Computed values

[r2SCAN meta-GGA] orthorhombic WO(P2O7) (Pnma, orthorhombic): electron density of states mass = 6.2 m_e, effective density of conduction states at 300 K = 3.9e+20 per cm³, distance to the next conduction band = 0.00 eV, hole mass = 8.9 m_e, hole density of states mass = 12 m_e, effective density of valence states at 300 K = 1e+21 per cm³
[r²SCAN+D3(BJ)] monoclinic InTaO4 (C2/m, monoclinic): static permittivity = 11.1
[the study of a defect (r²SCAN+rVV10, against HSE06's band edges, with one trapped carrier's self-interaction removed)] ZnBeS2 (I-42d), Li on Be's site: defect's formation energy in mid-gap, under the growth that favours it = -0.08 eV
[DFT (PBEsol)] trigonal ordered Mg0.125Cd0.25Zn0.625S (P3m1, trigonal), cell parameters taken from MgCd2Zn5Se8: theoretical smallest direct gap = 1.204 eV